r2SCAN meta-GGA run on HfNi2Si2 (I4/mmm) finished: L* = 72, a* coordinate in CIELAB color space = -1, CIELAB yellow-blue coordinate b* = 4, metric chroma C*ab = 4
r2SCAN meta-GGA run on Al4 Cu3 Sr2 Zn1 (P-4m2) finished: L* = 84, a* coordinate in CIELAB color space = 0.00, CIELAB yellow-blue coordinate b* = 4, metric chroma C*ab = 4
r2SCAN meta-GGA run on Ga1 Y1 Zn1 (Immm) finished: L* = 72, a* coordinate in CIELAB color space = 8, CIELAB yellow-blue coordinate b* = 3, metric chroma C*ab = 9
r2SCAN meta-GGA run on Rh1 Zn1 Zr2 (P4/mmm) finished: L* = 78, a* coordinate in CIELAB color space = 3, CIELAB yellow-blue coordinate b* = 9, metric chroma C*ab = 9
r2SCAN meta-GGA run on Pt6 Sn1 Y1 (P4/mmm) finished: L* = 80, a* coordinate in CIELAB color space = 3, CIELAB yellow-blue coordinate b* = -5, metric chroma C*ab = 5
r2SCAN meta-GGA run on Ag3 Bi4 S8 (C2/m) finished: L* = 72, a* coordinate in CIELAB color space = 0.00, CIELAB yellow-blue coordinate b* = -2, metric chroma C*ab = 2
r2SCAN meta-GGA run on BaY2Pt9 (R-3m) finished: L* = 82, a* coordinate in CIELAB color space = -1, CIELAB yellow-blue coordinate b* = 5, metric chroma C*ab = 5
r2SCAN meta-GGA run on Ge3 Si1 Y4 (Pmm2) finished: L* = 70, a* coordinate in CIELAB color space = 1, CIELAB yellow-blue coordinate b* = -5, metric chroma C*ab = 5
r2SCAN meta-GGA run on Cu1 Ir1 Zn2 (Pmmn) finished: L* = 82, a* coordinate in CIELAB color space = 1, CIELAB yellow-blue coordinate b* = 8, metric chroma C*ab = 8
r2SCAN meta-GGA run on Pt5 Sr2 Zn5 (Pmmm) finished: L* = 81, a* coordinate in CIELAB color space = 0.00, CIELAB yellow-blue coordinate b* = 8, metric chroma C*ab = 8
r2SCAN+rVV10 run on Bi1 N1 Pt1 Sr2 (P4/mmm) finished: L* = 76, a* coordinate in CIELAB color space = -3, CIELAB yellow-blue coordinate b* = 1, metric chroma C*ab = 3
r2SCAN meta-GGA run on Au1 Ga4 Ge3 Sr2 (P-4m2) finished: L* = 82, a* coordinate in CIELAB color space = 2, CIELAB yellow-blue coordinate b* = 4, metric chroma C*ab = 4
r2SCAN+rVV10 run on La3 Mg1 O1 (Pm-3m) finished: L* = 86, a* coordinate in CIELAB color space = -2, CIELAB yellow-blue coordinate b* = 5, metric chroma C*ab = 6
r2SCAN meta-GGA run on Rh5 Ru4 (I4/mmm) finished: L* = 92, a* coordinate in CIELAB color space = -1, CIELAB yellow-blue coordinate b* = 2, metric chroma C*ab = 2
r2SCAN meta-GGA run on La2NiPt3Zn4 (P-4m2) finished: L* = 78, a* coordinate in CIELAB color space = 6, CIELAB yellow-blue coordinate b* = 4, metric chroma C*ab = 7
r2SCAN meta-GGA run on In3 Rh9 Si2 Y3 (P-62m) finished: L* = 78, a* coordinate in CIELAB color space = 1, CIELAB yellow-blue coordinate b* = 5, metric chroma C*ab = 5